DFT results

formula & symmetry & system & functional & remark & result \\
\hline
BaSn$_{2}$O$_{3}$ & C2/c & substitutional cobalt impurity at the tin site & HSE06 hybrid DFT & - & ε(0/-) − E$_{v}$ 1.68 eV; E$_{c}$ − ε(0/-) 0.05 eV \\
CdSnAsP & I2$_{1}$2$_{1}$2$_{1}$ & interstitial hydrogen & HSE06 hybrid DFT & - & ε(+/0) − E$_{v}$ 0.75 eV; E$_{c}$ − ε(+/0) 0.00 eV \\
Bi$_{3}$Al$_{5}$O$_{12}$ & Ia$\bar{3}$d & oxygen self-interstitial & HSE06 hybrid DFT & - & ε(0/2-) − E$_{v}$ 1.40 eV; E$_{c}$ − ε(0/2-) 2.96 eV \\
AuGeAs & C2 & substitutional selenium impurity at the arsenic site & r2SCAN with HSE06 band edges & - & ε(+/0) − E$_{v}$ 0.45 eV; E$_{c}$ − ε(+/0) 0.00 eV \\
Hf3SnO8 & P2 & N on O's site, site 2e at 0.23 0.92 0.33 & HSE06 hybrid DFT & - & ε(+/0) − E$_{v}$ 1.28 eV; E$_{c}$ − ε(+/0) 4.23 eV; ε(0/-) − E$_{v}$ 2.50 eV; E$_{c}$ − ε(0/-) 3.01 eV \\
CaZrV$_{2}$O$_{8}$ & I$\bar{4}$m2 & interstitial hydrogen & r2SCAN with HSE06 band edges & further charges may be stable & ε(+/0) − E$_{v}$ 3.08 eV; E$_{c}$ − ε(+/0) 0.90 eV \\
Ba2PtZrO6 & Fm-3m & O vacancy & HSE06 hybrid DFT & further charges may be stable & ε(2+/+) − E$_{v}$ 0.30 eV; E$_{c}$ − ε(2+/+) 3.01 eV; ε(+/0) − E$_{v}$ 1.08 eV; E$_{c}$ − ε(+/0) 2.23 eV \\
glassy O$_{60}$Al$_{40}$ & - & substitutional selenium impurity at the aluminum site, averaged over sites & HSE06 hybrid DFT & this method failed its lab check; a learned potential made the glass & ε(3+/2+) − E$_{v}$ 0.22 eV; E$_{c}$ − ε(3+/2+) 5.24 eV; ε(2+/+) − E$_{v}$ 0.25 eV; E$_{c}$ − ε(2+/+) 5.22 eV; ε(+/0) − E$_{v}$ 2.97 eV; E$_{c}$ − ε(+/0) 2.50 eV \\
C$_{7}$H$_{7}$LiO$_{4}$ & P2$_{1}$/c & substitutional nitrogen impurity at the oxygen site, 4e Wyckoff site, (x, y, z) = (0.24, 0.05, 0.25) & r2SCAN+rVV10 with HSE06 band edges & - & ε(+/0) − E$_{v}$ 0.33 eV; E$_{c}$ − ε(+/0) 3.93 eV; ε(0/-) − E$_{v}$ 2.14 eV; E$_{c}$ − ε(0/-) 2.13 eV \\
tetragonal bismuth chloride oxide & P4/nmm & oxygen monovacancy & DD-RSH-CAM & further charges may be stable & ε(2+/0) − E$_{v}$ 2.83 eV; E$_{c}$ − ε(2+/0) 1.23 eV \\
wurtzite beryllium selenide & - & selenium monovacancy & DD-RSH-CAM & further charges may be stable & ε(2+/+) − E$_{v}$ 2.10 eV; E$_{c}$ − ε(2+/+) 2.47 eV; ε(+/0) − E$_{v}$ 2.17 eV; E$_{c}$ − ε(+/0) 2.41 eV; ε(0/2-) − E$_{v}$ 3.68 eV; E$_{c}$ − ε(0/2-) 0.90 eV \\
c-indium(III) oxide & - & substitutional aluminum impurity at the indium site & HSE06 hybrid DFT & - & ε(+/0) − E$_{v}$ 0.41 eV; E$_{c}$ − ε(+/0) 2.19 eV \\
pyrochlore lanthanum zirconate & - & substitutional niobium impurity at the zirconium site & HSE06 hybrid DFT & - & ε(+/0) − E$_{v}$ 4.11 eV; E$_{c}$ − ε(+/0) 1.49 eV; ε(0/-) − E$_{v}$ 4.66 eV; E$_{c}$ − ε(0/-) 0.94 eV; ε(-/2-) − E$_{v}$ 4.69 eV; E$_{c}$ − ε(-/2-) 0.91 eV \\
vanadium(V) oxide & Cc & vanadium self-interstitial & HSE06 hybrid DFT & - & ε(5+/4+) − E$_{v}$ 1.36 eV; E$_{c}$ − ε(5+/4+) 1.62 eV; ε(4+/3+) − E$_{v}$ 1.63 eV; E$_{c}$ − ε(4+/3+) 1.35 eV \\
Y3ONS2 & C2/m & N on S's site, site 4i at 0.22 0 0.15 & HSE06 hybrid DFT & - & ε(0/-) − E$_{v}$ 0.90 eV; E$_{c}$ − ε(0/-) 2.33 eV \\
Sr2CuGaO3S & P4/nmm & La on Sr's site, site 2c at 0.25 0.25 0.18 & r2SCAN with HSE06 band edges & - & ε(+/0) − E$_{v}$ 2.04 eV; E$_{c}$ − ε(+/0) 0.02 eV \\